Simulation summary

We ran SevenNet-l3i5 (machine-learned potential) on MgGe₂S₂Se (Immm, no. 71) (remark: without LO-TO splitting) and found that its top zone-centre optical mode is 212 cm⁻¹.
We ran PET-MAD-S 1.6 (machine-learned potential) on Ag3GeF7 (R3m) (remark: without LO-TO splitting) and found that its top zone-centre optical mode is 529 cm⁻¹.
We ran PET-OMat-S (machine-learned potential) on VCo₂ (Immm, no. 71) (cell parameters taken from WCo₂) (remark: without LO-TO splitting) and found that its top zone-centre optical mode is 212 cm⁻¹.
We ran PBEsol on SrMg4Ag2 (P42/mnm) (remark: without LO-TO splitting) and found that its top zone-centre optical mode is 282 cm⁻¹.